{"compound": "monoclinic C8H10MnN4O6", "space_group": "#14", "method": "r²SCAN+rVV10", "convex hull distance ΔE_hull [meV per atom]": 177, "E_coh [eV atom⁻¹]": 4.87, "volumetric mass density [g cm⁻³]": 1.97}
{"compound": "Cs4AmO6", "space_group": "R-3c", "method": "DFT-r2SCAN", "convex hull distance ΔE_hull [meV per atom]": 7, "E_coh [eV atom⁻¹]": 3.78, "volumetric mass density [g cm⁻³]": 5.47, "heat of formation with spin-orbit effects included [eV atom⁻¹]": -1.881}
{"compound": "triclinic C17H11Br2NO2", "space_group": "#2", "method": "r²SCAN+rVV10", "convex hull distance ΔE_hull [meV per atom]": 289, "E_coh [eV atom⁻¹]": 5.22, "volumetric mass density [g cm⁻³]": 1.97}
{"compound": "monoclinic Ag2Cu(SeO3)2", "space_group": "#12", "method": "r²SCAN+U+rVV10", "convex hull distance ΔE_hull [meV per atom]": 63, "volumetric mass density [g cm⁻³]": 5.48}
{"compound": "monoclinic ZnTi2Sn2O7", "space_group": "#15", "method": "r²SCAN+rVV10", "convex hull distance ΔE_hull [meV per atom]": 161, "E_coh [eV atom⁻¹]": 5.50, "volumetric mass density [g cm⁻³]": 4.51, "heat of formation with spin-orbit effects included [eV atom⁻¹]": -2.297}
{"compound": "triclinic K4Mo3O7(O2)4·2H2O", "space_group": "#2", "method": "DFT-r2SCAN", "convex hull distance ΔE_hull [meV per atom]": 105, "E_coh [eV atom⁻¹]": 4.36, "volumetric mass density [g cm⁻³]": 3.09}
{"compound": "tetragonal Mg30TiVO32", "space_group": "#123", "method": "r²SCAN+U", "convex hull distance ΔE_hull [meV per atom]": 25, "volumetric mass density [g cm⁻³]": 3.70}
{"compound": "Na5IBr4", "space_group": "I4/mmm", "method": "r²SCAN+rVV10", "convex hull distance ΔE_hull [meV per atom]": 14, "E_coh [eV atom⁻¹]": 3.03, "volumetric mass density [g cm⁻³]": 3.43, "heat of formation with spin-orbit effects included [eV atom⁻¹]": -1.715}